Simulation summary

When SrCuAuGe2 in I-4m2 is calculated with r²SCAN, the N_4d(EF) of Sr in states/(eV·Sr atom) is 0.27, the N_3d(EF) of Cu in states/(eV·Cu atom) is 0.13, the N_5d(EF) of Au in states/(eV·Au atom) is 0.11, the N_4s(EF) of Ge in states/(eV·Ge atom) is 0.041 and the N_4p(EF) of Ge in states/(eV·Ge atom) is 0.37. We ran r²SCAN on ScHf2TiN4 in P2/m and found that its mean Bader effective charge QB of Sc is 1.77 e, its mean Bader effective charge QB of Hf is 2.14 e, its mean Bader effective charge QB of Ti is 1.74 e and its mean Bader effective charge QB of N is -1.95 e.